Calculations on the niobium manganese gallium carbide Nb2Mn4Ga3C3 in C2/c, No. 15 with r2SCAN yield a net magnetic moment μ of 0.91 μ_B/atom. With r2SCAN, we obtain for a (110) slab of nickel molybdenum oxide NiMoO4 in Cmcm, No. 63 (14.1-Å-thick slab) a net magnetic moment μ of 0.33 μ_B/atom. Calculations on Y6IrS4 in Cmcm with r2SCAN yield a net magnetic moment μ of 0.04 μ_B/atom. With HSE06, we obtain for the Sc-Mn-Pb compound ScMnPb in P4/nmm, No. 129 a net magnetic moment μ of 1.28 μ_B/atom.